Simulation summary

r²SCAN gives tetragonal Ca2Ga3Ni4Sn (space group P-4m2) an energy above hull (E_hull) of 87 meV atom⁻¹, a cohesive energy of 3.88 eV/atom, a density of states at the Fermi level of 0.54 per eV per atom, an unenhanced Sommerfeld coefficient γ of 12.7 mJ/(mol K²), a mass density of 6.20 g/cc and a formation enthalpy with spin-orbit coupling of -0.421 eV/atom.